Calculated properties

crystal, space group, theory, remark, result
Ag2Zn3O4, Pmmm, DFT-r2SCAN, -, density 6.74 g/cm³; energy above competing phases 30 meV/atom; cohesive energy 3.50 eV/atom; states at Fermi level 0.10 per eV per atom
ordered In0.5Ga0.5Pb, "P2/c, #13", DFT-r2SCAN, -, density 9.14 g/cm³; states at Fermi level 0.44 per eV per atom
Na2MoF5, "P4/mmm, #123", DFT-HSE06, not the ground state, density 2.827 g/cm³; mean distance to the nearest neighbour 2.234 Å; lattice constant a 5.888 Å; lattice constant c 4.015 Å; mean distance from the Na site to its 10 nearest neighbours 2.903 Å
V3S, I-42m, DFT-r2SCAN, -, density 6.15 g/cm³; energy above competing phases 43 meV/atom; cohesive energy 4.86 eV/atom; states at Fermi level 0.76 per eV per atom
HfTa2Te2, "I4mm, #107", r2SCAN+rVV10, -, density 11.49 g/cm³; energy above competing phases 133 meV/atom; cohesive energy 6.13 eV/atom; states at Fermi level 0.36 per eV per atom
CrC16S7F48, "Cm, #8", r2SCAN+rVV10, -, density 2.43 g/cm³; energy above competing phases 569 meV/atom; cohesive energy 3.85 eV/atom
amorphous Hf55Al21La18Lu6 oxide, -, r2SCAN+rVV10, a learned potential made the glass, density 7.699 g/cm³; Young's modulus 126.789 GPa; mean coordination of the cations 6.056; mean bond length 2.152 Å; formation energy -3.660 eV/atom
a-SiO0.819N0.787, -, r2SCAN+rVV10, a learned potential made the glass, density 2.68 g/cm³